| Crystal | Symmetry | System | Functional | E$_{sol}$(Cu) [eV] | Cu solution enthalpy at saturation [eV] | Change in crystal volume on incorporating a single copper impurity [Å3] | Excess of the dissolution enthalpy at saturation over its element-referenced value [eV] |
|---|---|---|---|---|---|---|---|
| monoclinic Re$_{25}$Co$_{3}$B$_{12}$ | Pm, monoclinic | dilute Cu impurity | r²SCAN | 0.28 | 0.28 | -3.1 | 0.00 |
| tetragonal W$_{4}$Al | I4/m, tetragonal | dilute Cu impurity | r²SCAN | 1.15 | 1.34 | -3.2 | 0.19 |